DFT results

* Nb₂(PO₄)₃ [C2/c, no. 15]: r²SCAN S_vib(50 K) 22 J/(mol K), S_vib(100 K) 73 J/(mol K), S_vib(200 K) 187 J/(mol K), S_vib(298 K) 284 J/(mol K), S_vib(600 K) 512 J/(mol K), S_vib(1000 K) 711 J/(mol K)
* strontium indium hafnium oxide (Sr₂InHfO₆) [P2₁/c, no. 14]: r²SCAN S_vib(50 K) 23 J/(mol K), S_vib(100 K) 79 J/(mol K), S_vib(200 K) 183 J/(mol K), S_vib(298 K) 262 J/(mol K), S_vib(600 K) 421 J/(mol K), S_vib(1000 K) 545 J/(mol K)
* La-Cu-Bi compound La₅CuBi₃ [P6₃/mcm, no. 193]: r2SCAN+rVV10 S_vib(50 K) 91.8 J/(mol K), S_vib(100 K) 211.5 J/(mol K), S_vib(200 K) 357.3 J/(mol K), S_vib(298 K) 444.6 J/(mol K), S_vib(600 K) 600.3 J/(mol K), S_vib(1000 K) 714.6 J/(mol K)
* Sr6MnN5 [P63/mcm]: r²SCAN S_vib(50 K) 35 J/(mol K), S_vib(100 K) 114 J/(mol K), S_vib(200 K) 251 J/(mol K), S_vib(298 K) 349 J/(mol K), S_vib(600 K) 544 J/(mol K), S_vib(1000 K) 692 J/(mol K)
* manganese vanadium fluoride (MnVF₄) [Cmmm, no. 65]: r2SCAN+U S_vib(50 K) 9.6 J/(mol K), S_vib(100 K) 37.8 J/(mol K), S_vib(200 K) 97.2 J/(mol K), S_vib(298 K) 145.2 J/(mol K), S_vib(600 K) 241.2 J/(mol K), S_vib(1000 K) 315.6 J/(mol K)
* platinum scandium oxide (PtSc₆O₁₂) [R3̄, no. 148]: r²SCAN S_vib(50 K) 17 J/(mol K), S_vib(100 K) 70 J/(mol K), S_vib(200 K) 211 J/(mol K), S_vib(298 K) 340 J/(mol K), S_vib(600 K) 625 J/(mol K), S_vib(1000 K) 855 J/(mol K)
* Lu(SeO3)Cl [Pnma]: r²SCAN S_vib(50 K) 18.6 J/(mol K), S_vib(100 K) 54.0 J/(mol K), S_vib(200 K) 113.4 J/(mol K), S_vib(298 K) 158.4 J/(mol K), S_vib(600 K) 250.2 J/(mol K), S_vib(1000 K) 323.4 J/(mol K)
* aluminum tantalum oxide (AlTaO₄) [P2₁/c, no. 14]: r²SCAN S_vib(50 K) 5.4 J/(mol K), S_vib(100 K) 19.8 J/(mol K), S_vib(200 K) 58.8 J/(mol K), S_vib(298 K) 96.0 J/(mol K), S_vib(600 K) 181.8 J/(mol K), S_vib(1000 K) 253.8 J/(mol K)
* strontium tungsten oxide (Sr₃W₂O₉) [C2/c, no. 15]: r²SCAN S_vib(50 K) 29 J/(mol K), S_vib(100 K) 98 J/(mol K), S_vib(200 K) 225 J/(mol K), S_vib(298 K) 325 J/(mol K), S_vib(600 K) 536 J/(mol K), S_vib(1000 K) 707 J/(mol K)
* BaAg2 [P6/mmm]: r²SCAN S_vib(50 K) 34.5 J/(mol K), S_vib(100 K) 75.9 J/(mol K), S_vib(200 K) 124.5 J/(mol K), S_vib(298 K) 153.6 J/(mol K), S_vib(600 K) 205.8 J/(mol K), S_vib(1000 K) 243.9 J/(mol K)
* strontium titanium iridium oxide (Sr₂TiIrO₆) [C2/m, no. 12]: r²SCAN S_vib(50 K) 15 J/(mol K), S_vib(100 K) 59 J/(mol K), S_vib(200 K) 149 J/(mol K), S_vib(298 K) 223 J/(mol K), S_vib(600 K) 378 J/(mol K), S_vib(1000 K) 500 J/(mol K)
* MnSO₃ [R3̄, no. 148]: r2SCAN+U S_vib(50 K) 6.5 J/(mol K), S_vib(100 K) 26.5 J/(mol K), S_vib(200 K) 67.0 J/(mol K), S_vib(298 K) 99.5 J/(mol K), S_vib(600 K) 171.0 J/(mol K), S_vib(1000 K) 230.5 J/(mol K)
* ilmenite-type NaMgCl₃: r²SCAN S_vib(50 K) 15.5 J/(mol K), S_vib(100 K) 53.5 J/(mol K), S_vib(200 K) 118.5 J/(mol K), S_vib(298 K) 163.5 J/(mol K), S_vib(600 K) 247.5 J/(mol K), S_vib(1000 K) 310.5 J/(mol K)
* Ag₂SnSiTe₄ [Fmm2, no. 42]: r2SCAN+rVV10 S_vib(50 K) 89.6 J/(mol K), S_vib(100 K) 181.6 J/(mol K), S_vib(200 K) 299.2 J/(mol K), S_vib(298 K) 374.4 J/(mol K), S_vib(600 K) 511.2 J/(mol K), S_vib(1000 K) 612.0 J/(mol K)
* AsP₃ [Pm, no. 6]: r2SCAN+rVV10 S_vib(50 K) 7.6 J/(mol K), S_vib(100 K) 29.2 J/(mol K), S_vib(200 K) 72.8 J/(mol K), S_vib(298 K) 106.4 J/(mol K), S_vib(600 K) 171.6 J/(mol K), S_vib(1000 K) 221.6 J/(mol K)
* magnesium zinc fluoride (MgZnF₄) [Pnc2, no. 30]: r²SCAN S_vib(50 K) 6.0 J/(mol K), S_vib(100 K) 28.2 J/(mol K), S_vib(200 K) 82.8 J/(mol K), S_vib(298 K) 129.0 J/(mol K), S_vib(600 K) 223.8 J/(mol K), S_vib(1000 K) 297.6 J/(mol K)
* rubidium magnesium chloride (RbMgCl₃) [P6₃/mmc, no. 194]: r2SCAN+rVV10 S_vib(50 K) 30.5 J/(mol K), S_vib(100 K) 76.5 J/(mol K), S_vib(200 K) 144.5 J/(mol K), S_vib(298 K) 190.0 J/(mol K), S_vib(600 K) 274.5 J/(mol K), S_vib(1000 K) 337.5 J/(mol K)
* CrB-type ScSi [Cmcm, no. 63]: r²SCAN S_vib(50 K) 1.4 J/(mol K), S_vib(100 K) 9.0 J/(mol K), S_vib(200 K) 29.2 J/(mol K), S_vib(298 K) 45.6 J/(mol K), S_vib(600 K) 78.0 J/(mol K), S_vib(1000 K) 103.0 J/(mol K)
* Ba₅Ru₂O₉Cl₂ [P6₃/mmc, no. 194]: r²SCAN S_vib(50 K) 65 J/(mol K), S_vib(100 K) 185 J/(mol K), S_vib(200 K) 380 J/(mol K), S_vib(298 K) 522 J/(mol K), S_vib(600 K) 808 J/(mol K), S_vib(1000 K) 1031 J/(mol K)
* L12 CoPt₃: r²SCAN S_vib(50 K) 16.4 J/(mol K), S_vib(100 K) 54.8 J/(mol K), S_vib(200 K) 112.4 J/(mol K), S_vib(298 K) 150.0 J/(mol K), S_vib(600 K) 218.4 J/(mol K), S_vib(1000 K) 268.8 J/(mol K)
* MgB2C2 [Pnnm]: r²SCAN S_vib(50 K) 1.0 J/(mol K), S_vib(100 K) 5.5 J/(mol K), S_vib(200 K) 23.5 J/(mol K), S_vib(298 K) 43.5 J/(mol K), S_vib(600 K) 100.5 J/(mol K), S_vib(1000 K) 155.5 J/(mol K)
* rubidium potassium holmium fluoride (Rb₂KHoF₆) [P2₁/c, no. 14]: r²SCAN S_vib(50 K) 60 J/(mol K), S_vib(100 K) 146 J/(mol K), S_vib(200 K) 275 J/(mol K), S_vib(298 K) 363 J/(mol K), S_vib(600 K) 529 J/(mol K), S_vib(1000 K) 655 J/(mol K)
* TiVO4 [C2/m]: r2SCAN+U S_vib(50 K) 3.0 J/(mol K), S_vib(100 K) 18.0 J/(mol K), S_vib(200 K) 58.8 J/(mol K), S_vib(298 K) 97.2 J/(mol K), S_vib(600 K) 184.2 J/(mol K), S_vib(1000 K) 256.2 J/(mol K)
* MnCr(PO₄)₂ [P2₁/m, no. 11]: r2SCAN+U S_vib(50 K) 6 J/(mol K), S_vib(100 K) 32 J/(mol K), S_vib(200 K) 102 J/(mol K), S_vib(298 K) 169 J/(mol K), S_vib(600 K) 328 J/(mol K), S_vib(1000 K) 467 J/(mol K)